DFT results

Ba2PtO3 (space group #71) was studied in r2SCAN+rVV10, where its conventional cell volume equals 208.6 Å³ and its number of formula units Z equals 2.
TlBiMo2O6 (space group #25) was studied in DFT-r2SCAN, where its conventional cell volume equals 131.7 Å³ and its number of formula units Z equals 1.
ScGaO3 (space group #62) was studied in DFT-PBE, where its conventional cell volume equals 208.4 Å³ and its number of atoms in the cell equals 20.
Within BEEF-vdW, Sn2Si3 (space group R-3m) is found to have a conventional cell volume (hexagonal axes) of 796.4 Å³ and a number of atoms in the cell of 30.
Within DFT-PBEsol, Pt4TiGa3Ge4 (space group #215) is found to have a conventional cell volume of 210.6 Å³ and a number of atoms in the cell of 12.
ZrV2Ru5Ge2 (space group #166) was studied in DFT-r2SCAN, where its conventional cell volume (hexagonal axes) equals 423.6 Å³, its number of formula units Z equals 3 and its volume per atom equals 14.12 Å³.
Ti3W4C7 (space group #194) was studied in DFT-r2SCAN, where its conventional cell volume equals 286.2 Å³, its number of formula units Z equals 2 and its volume per atom equals 10.22 Å³.
Within DFT-r2SCAN, CsLu(BH4)4 (space group I41/a) is found to have a conventional cell volume (Z = 4) of 1044 Å³ and a volume per atom of 11.86 Å³.
Within DFT-PBEsol, Nb2Te3 (space group P21/m) is found to have a conventional cell volume of 235.3 Å³ and a number of formula units Z of 2.
Within DFT-PBEsol, CaIn2 (space group P63/mmc) is found to have a conventional cell volume of 156.9 Å³ and a number of formula units Z of 2.
MnSn5Se6 (space group #12) was studied in r2SCAN+rVV10, where its conventional cell volume equals 619.7 Å³ and its number of formula units Z equals 2.
Ce3Pt4 (space group #148) was studied in DFT-r2SCAN, where its conventional cell volume (hexagonal axes, Z = 6) equals 932.8 Å³ and its volume per atom equals 22.21 Å³.